Calculated properties

At the r2SCAN level, Ca₅Pd₂Si (I4/mcm, No. 140) shows a Si atomic magnetic moment μ(Si) of 0.06 Bohr magnetons.
As measured, Cs2TiCl6 (Fm-3m) has a formation enthalpy of -1797 kJ/mol. According to mBEEF, vacancy-ordered double perovskite cesium titanium(IV) chloride has an E_f of -2.1 eV atom⁻¹.
According to r²SCAN+rVV10 shifted to the HSE06 gap, BaAuSbTe₃ (P2₁/m, No. 11) has a refractive index for 589 nm light polarised at an angle of 11° to the a-axis of 4.49, an index of refraction along b at a wavelength of 589 nm of 4.83 and a n(589 nm) at 24° from c of 5.54.
Experiment gives TiO2 (P42/mnm) a C33 of 483.95 GPa (rutile, single crystal, 298 K), a C44 of 123.8 GPa (rutile, single crystal) and a C66 of 194 GPa (rutile, single crystal, 293 K). According to PBE0, rutile titanium(IV) oxide (P4₂/mnm, No. 136) has an elastic stiffness coefficient c33 of 543 GPa, an elastic stiffness coefficient c44 of 133 GPa and an elastic stiffness coefficient c66 of 244 GPa.
According to HSE06, ZnPbSSe (R3m) has a calculated bandgap of 0.4 eV.
At the HSE06 level, C₂₀S₂F₁₄ (C2/m, No. 12) shows a calculated min. direct gap of 2.71 eV and a calculated band gap with SOC of 2.68 eV.
At the r²SCAN+U+rVV10 level, NiMn₅O₁₂ (C2/m, No. 12) shows a hull distance of 110 meV per atom and a theoretical density of 4.70 g/cm^3.
According to HSE06, a hydrogen–carbon defect pair (Hᵢ–C_As) in zinc-blende gallium monoarsenide (F4̄3m, No. 216) has a pairing energy (positive if bound) for C_As (q = -1) + Hᵢ (q = +1) ⇌ (C_As-Hᵢ) (q = 0) of 1.42 eV.
According to HSE06, Y₃GaO₆ (Cmc2₁, No. 36) (at 4 GPa) has a lowest Γ-point phonon frequency excluding acoustic modes (imaginary reported as negative) of 95.50 cm^-1.
According to r²SCAN+rVV10, MgCdTe2 (Pmn21) (at 300 K) has a frequency ω at which the normalized cumulative κ_L reaches 50% of 25 cm^-1 and a frequency ω at which the normalized cumulative κ_L reaches 90% of 63 cm^-1.
According to r2SCAN, La₂Ti₃O₉ (P1̄, No. 2) has an electron effective mass m_n* (density of states) of 4.9 mₑ, a conduction band effective density of states N_c at 300 K of 2.7e+20 cm^-3, an energy separation to the next conduction band of 0.30 eV, a hole mass of 4.4 mₑ, a hole DOS effective mass of 6.5 mₑ and a valence-band effective DOS at 300 K of 4.2e+20 cm^-3.
According to r2SCAN, Ag₂SnF₇ (C2/c, No. 15) has a phonon free energy F_ph(50 K) of 44 meV per atom, a phonon free energy F_ph(100 K) of 41 meV per atom, a phonon free energy F_ph(200 K) of 25 meV per atom, a phonon free energy F_ph(298 K) of 0.0 meV per atom, a phonon free energy F_ph(600 K) of -118 meV per atom and a phonon free energy F_ph(1000 K) of -331 meV per atom.
According to r²SCAN+rVV10, CsTmZnSe₃ (Cmcm, No. 63) (T/K = 600) has a κ_ph of 0.81 W/m-K, a lattice thermal conductivity κ_l in the absence of isotopic disorder of 0.81 W/m-K, a κ_L at 100 nm grain size of 0.70 W/m-K, a thermal diffusivity due to phonons of 0.57 mm²/s, a heat capacity at constant volume (C_v) of 1.42 MJ/(m³ K) and a mode-heat-capacity-weighted average anharmonic linewidth as a percentage of frequency of 4.2.
At the r²SCAN+rVV10 level, K₂ZrBr₂Cl₄ (C2/m, No. 12) shows a hull distance of 7 meV per atom, an energy of cohesion of 3.92 eV atom⁻¹ and a theoretical density of 2.99 g/cm^3.
According to r²SCAN+rVV10, K₂TiP₂ (Ibam, No. 72) has an elastic constant C44 of 3.9 GPa, an elastic constant C55 of 12.5 GPa and an elastic constant C66 of 8.3 GPa.
According to optPBE-vdW, Hf₄CoMg (P4/mmm, No. 123) has a volume per atom of 20 Å³ per atom.
At the r2SCAN level, AgPd₂Se₃ (P3̄m1, No. 164) shows a modulus of elasticity in shear of 19 GPa and a Young's modulus of 52 GPa.
According to r²SCAN+rVV10, rhombohedral NaInS₂ (101̄4) on cubic BAs (110) has an interfacial work of separation of 0.516 J m-2, a shortest nearest-neighbor distance across the interface of 1.92 Å and an interface dipole barrier of -1.07 eV.
At the r²SCAN+rVV10 level, the YAgP₂Se₆ homobilayer (remark: this method failed a lab check: work of separation) shows a work of adhesion of 0.251 J m-2.
At the r2SCAN level, LiTl₂US₄ (P2/m, No. 10) shows an electron effective mass m* of 7.90 mₑ.
At the r²SCAN+rVV10 level, Ag₂HgSiTe₃Se (Cm, No. 8) shows an electron effective mass m* of 0.17 mₑ.
According to r²SCAN+rVV10, SrAsS₃ (P2₁/c, No. 14) has a calculated min. direct gap of 2.62 eV.
According to r²SCAN+rVV10, C₁₀H₁₀N₂O₇S₂Zn₂ (C2/c, No. 15) has an electron effective mass along the b axis of 3.4 mₑ and an electron effective mass along [100] of 9.3 mₑ.
According to r²SCAN+rVV10, hexagonal NdGa₂ (0001) on rhombohedral Bi₂Te₂S (0001) has a shortest nearest-neighbor distance across the interface of 3.22 Å and an interface dipole barrier of -0.424 eV.
At the r2SCAN level, YCuAs2 (P4/nmm) shows an Y-4d N(E_F) per eV per Y atom of 0.15, a Cu-3d N(E_F) per eV per Cu atom of 0.10, an As-4s N(E_F) per eV per As atom of 0.024 and an As-4p N(E_F) per eV per As atom of 0.25.
At the MACE-MPA-0 (machine-learned potential) level, La₄SnSe₃ (I4/mmm, No. 139) (uniaxial ε_[100] = +1.6%, ε_⊥ = 0) shows a lowest Γ-point phonon frequency excluding acoustic modes (imaginary reported as negative) of 61.01 cm^-1.
According to r2SCAN, Cu₃AuZn₄ (P4/mmm, No. 123) (at the lattice parameters of Pt₃AuZn₄) has a DOS within ~0.2 eV of E_F of 0.263 states/eV per atom.
At the r2SCAN level, L12 Ni3Sn (Pm-3m) shows an elastic stiffness coefficient c44 of 108.7 GPa, a VRH Poisson's ratio of 0.298, a polycrystalline longitudinal elastic wave velocity v_l of 5.571 km/s, a S-wave velocity of the polycrystalline material of 2.987 km/s and a Debye temperature from elastic wave velocities of 427.1 K.
According to r2SCAN, B2 ZrRu (Pm-3m) has a zirconium phonon band centre of 180 cm^-1 and a ruthenium phonon band centre of 165 cm^-1.
At the r²SCAN+rVV10 level, RbDyS2 (R-3m) shows an E_f of -2.2 eV atom⁻¹.
At the r²SCAN+U+rVV10 level, RbPbVCl₆ (P312, No. 149) shows a net magnetization of 0.083 T.
According to r2SCAN, MgAg₃ (P6₃/mmc, No. 194) has an optical dielectric constant (real part, 633 nm) of -22 and an absorptive part ε_2 of the complex permittivity for 633 nm light of 4.3.